DFT results

+1%-strained cubic SiC(111) with its silicon face terminated by equal fractions of CH$_{3}$, hydrogen and phosphorus | DFT (PBEsol) (remark: counted from the hydrogen-terminated face) | surface stress change: 2.10 N/m
rhombohedral Cl$_{6}$Li$_{2}$Pd (R$\bar{3}$, No. 148) | HSE06+D3 | average volume per atom: 20 Å³/atom
triclinic F$_{5}$H$_{4}$NO$_{2}$ (P1, No. 1) | HSE06 hybrid DFT | calculated energy gap: 6.8 eV
cubic Cl$_{6}$CuRb$_{2}$Rh (Fm$\bar{3}$m, No. 225) | HSEsol | calculated energy gap: 1.6 eV
monoclinic BeFLiO$_{4}$S (Cc, No. 9) | r2SCAN meta-GGA | calculated energy gap: 7.5 eV
zinc-blende AlAs (F-43m), +0.75% biaxial strain in the (110) plane | GW (G0W0@LDA) | calculated energy gap: 1.8 eV; vs experiment: unstrained AlAs (F-43m): band gap = 2.16 eV (298 K)
rhombohedral Ge$_{4}$SeTe$_{3}$ (R3m, No. 160) | r2SCAN+rVV10 | volumetric mass density: 5.92 g/cc | E$_{coh}$ per atom: 3.37 eV atom⁻¹
cubic Al$_{3}$Mg (Pm$\bar{3}$m, No. 221) | r2SCAN with the coupling to phonons | γ (r2SCAN): 4.48 mJ/(mol K²)
rhombohedral Bi$_{2}$CaO$_{6}$Ti (R3, No. 146) | HSE06 hybrid DFT | optical dielectric constant: 5.04 | frequency of the lowest Γ-point optical mode: 77 cm-1 | highest Γ-point phonon frequency including LO–TO splitting: 693 cm-1
orthorhombic FePZr (Pnma, No. 62), non-spin-polarized | r2SCAN meta-GGA | volumetric mass density: 7.14 g/cc | E$_{coh}$ per atom: 5.54 eV atom⁻¹ | DOS at E$_{F}$: 0.734 per eV per atom
hexagonal SiSn (P$\bar{6}$m2, No. 187), biaxial ε$_{∥}$ = -2.4%, (0001) plane | DFT-LDA | average volume per atom: 25 Å³/atom
tetragonal Mg$_{2}$Rh (I4/mmm, No. 139) | r2SCAN meta-GGA | minimum over directions of the r2SCAN phonon-limited resistivity ρ at 300 K: 4.96 uOhm cm | ρ$_{max}$/ρ$_{min}$ over crystal directions in r2SCAN: 1.4 | ρ$_{ph}$(77 K) from Ziman's formula with r2SCAN: 0.94 uOhm cm | r2SCAN relative temperature coefficient of the electron-phonon resistivity, d(ln ρ)/dT, at 300 K: 0.371 % per K | electron transport lifetime τ$_{tr}$ at 300 K (Drude model, r2SCAN): 25.8 fs | r2SCAN plasma frequency: 5.56 eV